r2SCAN+DMFT at 600 K with a fixed double counting, paramagnetic, with an assumed rate for phonons predicts that Ni4Fe5 [I4/mmm, #139] (double counting: fixed, bands: r2scan, kelvin: 600) has a ρ_DMFT(600 K) of 80 uOhm cm and a Seebeck coefficient S at T = 600 K from dynamical mean-field theory of -3.3 μV/K. r2SCAN+DMFT at 600 K, paramagnetic, with an assumed rate for phonons predicts that Ru2CuO4 [Fd-3m, #227] (double counting: following, bands: r2scan, kelvin: 600) has a ρ_DMFT(600 K) of 186 uOhm cm.